zinc-blende ZnO by SevenNet-0+D3(BJ) (machine-learned potential) → unit cell volume (Z = 4) 97.17 Å³
sodium potassium selenide NaKSe (space group Cmme, no. 67) by PBEsol → volume of the conventional unit cell (12 atoms) 409.8 Å³, volume per atom 34.15 Å³
magnesium zinc oxide MgZnO$_2$ (space group P4/mmm, no. 123) by vdW-DF-cx → unit cell volume 39.04 Å³, number of atoms in the cell 4
Ca$_2$TiSnSi$_2$O$_{10}$ (space group P$\bar{1}$, no. 2) by r2SCAN → volume of the conventional unit cell 189.9 Å³, number of atoms in the cell 16, volume per atom 11.87 Å³
Ba$_2$BO$_3$Br (space group P$\bar{3}$m1, no. 164) by TM → volume of the conventional unit cell (14 atoms) 288.2 Å³
Co$_2$NiSi$_3$P$_6$ (space group C2, no. 5) by MACE-MPA-0 (machine-learned potential) → unit-cell volume (24 atoms) 395.2 Å³
Ta$_4$CN$_2$ (space group I4/mmm, no. 139) by r2SCAN → unit cell volume 168.1 Å³, number of atoms in the cell 14, volume per atom 12.01 Å³
arsenopyrite-type FeAsTe by r2SCAN+rVV10 → cell volume 212.6 Å³, number of formula units Z 4, volume per atom 17.71 Å³
intermetallic Sc$_5$Co$_4$Pd (space group P4/mmm, no. 123) by PBEsol → conventional cell volume (Z = 1) 150.1 Å³, volume per atom 15.01 Å³
beryllium manganese aluminum oxide (BeMnAlO4) (space group Imma, No. 74) by r2SCAN+U → unit cell volume 244.2 Å³, number of atoms in the cell 28
C7H5NOS (space group P-1) by r2SCAN+rVV10 → unit cell volume 627.0 Å³, number of formula units Z 4, volume per atom 10.45 Å³
ordered In0.25Ga0.25Al0.5P (space group P-4m2, tetragonal) by PBEsol → conventional cell volume 171.8 Å³, number of atoms in the cell 8
MnC4N4H20Te2 (space group C2/c) by r2SCAN+rVV10 → volume of the conventional unit cell 1216 Å³, number of formula units Z 4
potassium indium oxide KInO$_2$ (space group P6$_3$/mmc, no. 194) by r2SCAN → unit cell volume 115.7 Å³, number of atoms in the cell 8
Cs$_2$P$_2$SO$_5$ (space group Imm2, no. 44) by PBEsol → volume of the unit cell (20 atoms) 467.2 Å³, volume per atom 23.36 Å³
lithium aluminum nitride Li$_8$AlN (space group P3m1, no. 156) by r2SCAN → unit cell volume (10 atoms) 177.3 Å³